Simulation summary

1. rock-salt LaO in Fm-3m: r2SCAN meta-GGA conventional cell volume (Z = 4) 136.5 Å³, volume per atom 17.06 Å³
2. Be3P2 in P42/nmc: r2SCAN+rVV10 conventional cell volume (40 atoms) 526.0 Å³
3. HgMg7S6Se2 in Cm: SevenNet-l3i5+D3(BJ) (machine-learned potential) conventional cell volume 754.3 Å³, number of atoms in the cell 32, volume per atom 23.57 Å³
4. Ag23GaBAs7S32 in Cm: r2SCANh conventional cell volume (Z = 2) 2819 Å³
5. Sr2CrWO6 in Fm-3m: r2SCAN meta-GGA conventional cell volume 480.0 Å³, number of formula units Z 4
6. MnCoTe2 in Pmma: DFT (PBEsol) conventional cell volume 142.2 Å³, number of atoms in the cell 8, volume per atom 17.77 Å³
7. Bi8In3Nb4PO28 in P2/m: HSE06 hybrid DFT conventional cell volume (44 atoms) 594.0 Å³
8. LaAgTiO4 in P4/nmm: HSEsol conventional cell volume (14 atoms) 181.2 Å³, volume per atom 12.94 Å³
9. Hf3Ti2In in Cmmm: PET-MAD-S 1.6 (machine-learned potential) conventional cell volume (Z = 2) 243.6 Å³
10. YHfO2N in P212121: r2SCAN meta-GGA conventional cell volume 256.4 Å³, number of atoms in the cell 20
11. NbVRuC in P-6m2: optB88-vdW conventional cell volume (8 atoms) 102.3 Å³, volume per atom 12.79 Å³
12. Ca2Pd2Ge in Fdd2: r2SCAN meta-GGA conventional cell volume 857.2 Å³, number of atoms in the cell 40